Computed values

SiTe2 (#122)
functional: r²SCAN+rVV10
cell volume V: 398.2 Å³
number of atoms in the cell: 12
volume per atom: 33.18 Å³

L1₂-ordered Pt3Ag
functional: EAM (force field)
cell volume V: 60.25 Å³
number of atoms in the cell: 4
volume per atom: 15.06 Å³

AgCuInGaTe4 (#82)
functional: vdW-DF-cx
cell volume V (16 atoms): 494.8 Å³

Mg3AuAg2 (#123)
functional: vdW-DF
cell volume V (6 atoms): 114.4 Å³